According to r²SCAN, Sc<sub>6</sub>TcTl<sub>2</sub> [P-62m] has a Sc 3d orbital occupancy per atom of 1.8, a normalized first moment of the occupied Sc 3d projected density of states about E<sub>F</sub> of -1.42 eV, a Tc 4d orbital occupancy per atom of 6.5, a normalized first moment of the occupied Tc 4d projected density of states about E<sub>F</sub> of -1.97 eV, a Tl 6s orbital occupancy per atom of 1.4 and a normalized first moment of the occupied Tl 6s projected density of states about E<sub>F</sub> of -7.13 eV.